Computed values

RPBE run on alpha-As2BaZn2 finished: volume of the conventional unit cell = 493.8 Å³, number of formula units Z = 4
SevenNet-l3i5 (machine-learned potential) run on LaZnSbO (P4/nmm) finished: volume of the conventional unit cell (8 atoms) = 174.5 Å³
DFT (r2SCAN) run on Y2Ir2In intermetallic (Cmmm) finished: volume of the conventional unit cell = 224.9 Å³, number of atoms in the cell = 10, volume per atom = 22.49 Å³
BEEF-vdW run on YPt2Pd intermetallic (Cmmm) finished: volume of the conventional unit cell (8 atoms) = 143.2 Å³
rVV10 run on GaP (gallium phosphide) (R-3m) finished: volume of the conventional unit cell (hexagonal axes, Z = 6) = 255.6 Å³
DFT-PBE run on TiNbGe2 (titanium niobium germanide) (Cmmm) finished: volume of the conventional unit cell (8 atoms) = 133.2 Å³
r2SCAN+rVV10 run on KTl2VS4 (potassium thallium vanadium sulfide) (Pmn21) finished: volume of the conventional unit cell (Z = 2) = 477.9 Å³, volume per atom = 29.87 Å³
rev-vdW-DF2 run on Ga4TeSe2S (Pm) finished: volume of the conventional unit cell = 206.8 Å³, number of formula units Z = 1, volume per atom = 25.85 Å³
DFT-PBEsol run on 6H-ZnS (P63mc) finished: volume of the conventional unit cell (Z = 6) = 230.4 Å³
DFT (r2SCAN) run on TlScTe2 (R3m) finished: volume of the conventional unit cell (hexagonal axes) = 384.7 Å³, number of atoms in the cell = 12
DFT (r2SCAN) run on Cs2CuNbSe4 (cesium copper niobium selenide) (Fddd) finished: volume of the conventional unit cell = 2205 Å³, number of formula units Z = 8, volume per atom = 34.46 Å³
DFT (r2SCAN) run on Mn3Co3Ga2 (P-4m2) finished: volume of the conventional unit cell (8 atoms) = 96.96 Å³
DFT (r2SCAN) run on MgBeF4 (magnesium beryllium fluoride) (Cmcm) finished: volume of the conventional unit cell (Z = 4) = 253.0 Å³
DFT (r2SCAN) run on TiTe (titanium telluride) (P63/mmc) finished: volume of the conventional unit cell (4 atoms) = 92.72 Å³
r2SCAN-L run on VNiGa2 intermetallic (P4/mmm) finished: volume of the conventional unit cell = 51.70 Å³, number of atoms in the cell = 4
PET-MAD-S 1.6+D3(BJ) (machine-learned potential) run on Li3VO4 (lithium vanadium oxide) (P2/c) finished: volume of the conventional unit cell = 131.7 Å³, number of atoms in the cell = 16
r2SCAN+SOC run on CsYSnCl6 (cesium yttrium tin chloride) (P312) finished: volume of the conventional unit cell = 341.4 Å³, number of formula units Z = 1, volume per atom = 37.93 Å³
MS-PBEl run on BiSbTe3 (R3m) (remark: doubtful: it relaxed to a cell whose proportions differ from the given one's by over 8%) finished: volume of the conventional unit cell (hexagonal axes, 15 atoms) = 474.5 Å³, volume per atom = 31.63 Å³
DFT (r2SCAN) run on SrLaMg2 intermetallic (Fm-3m) finished: volume of the conventional unit cell (16 atoms) = 544.5 Å³, volume per atom = 34.03 Å³
DFT (r2SCAN) run on W5NbRh2 intermetallic (P-4m2) finished: volume of the conventional unit cell (Z = 1) = 125.4 Å³
MACE-MPA-0 (machine-learned potential) run on AsGaO2S (P4mm) finished: volume of the conventional unit cell = 72.10 Å³, number of atoms in the cell = 5
DFT-PBEsol run on CsCl-type AuSc finished: volume of the conventional unit cell (2 atoms) = 37.85 Å³
DFT (r2SCAN) run on Li2MgZnH6 (R3) finished: volume of the conventional unit cell (hexagonal axes) = 265.6 Å³, number of atoms in the cell = 30
MACE-MPA-0+D3(BJ) (machine-learned potential) run on In2PAs (Ama2) finished: volume of the conventional unit cell = 870.6 Å³, number of atoms in the cell = 32
DFT (r2SCAN) run on Ti3C2 (Immm) finished: volume of the conventional unit cell = 121.3 Å³, number of atoms in the cell = 10
vdW-DF-C09 run on RuV2NbO8 (ruthenium vanadium niobium oxide) (C2/m) finished: volume of the conventional unit cell = 246.4 Å³, number of formula units Z = 2, volume per atom = 10.27 Å³
DFT-PBEsol run on B2C2Dy (P4/mbm) finished: volume of the conventional unit cell (Z = 2) = 99.10 Å³
DFT-PBE run on Hg4S3Te (I-42m) finished: volume of the conventional unit cell (32 atoms) = 952.0 Å³
r2SCAN+D3(BJ) run on Br4Cl2Cs5Rb (C2/m) finished: volume of the conventional unit cell = 1074 Å³, number of atoms in the cell = 24
optB88-vdW run on Na2Zn2BiAs (sodium zinc bismuth arsenide) (P-4m2) finished: volume of the conventional unit cell (Z = 1) = 143.1 Å³
DFT-PBE run on CdZnTe2 (P3m1) finished: volume of the conventional unit cell = 131.0 Å³, number of formula units Z = 1, volume per atom = 32.75 Å³
PET-OMat-S (machine-learned potential) run on Ba2CoAl (R3m) finished: volume of the conventional unit cell (hexagonal axes, Z = 3) = 423.6 Å³, volume per atom = 35.30 Å³